Crystal & Space group & Theory & Result \\
\hline
T′-phase La2CuO4 & - & r2SCAN & unit-cell volume 200.8 Å³; number of atoms in the cell 14; volume per atom 14.34 Å³ \\
GeI3 & R-3, rhombohedral & rev-vdW-DF2 & volume of the unit cell (hexagonal axes, Z = 6) 1003 Å³ \\